Computed values

compound & symmetry & functional & energy above the hull (EAH) [meV atom⁻¹] & atomization energy per atom [eV/atom] & mass per unit volume [g/cc] \\
\hline
C$_{18}$H$_{10}$F$_{2}$N$_{2}$O & P$\bar{1}$ & r²SCAN+rVV10 & 324 & 5.47 & 1.55 \\